We ran r2SCAN on Si: the Si(001) surface with 2 F and 1 Si added, structure ca9579 and found that its energy relative to the starting structure is -3.84 eV. When HfO2: monoclinic HfO2 with 2 Al and 2 H added, and 2 Hf and 1 O removed, in charge state +2, structure 9ab068 is calculated with PBEsol, the energy relative to the starting structure is -0.48 eV.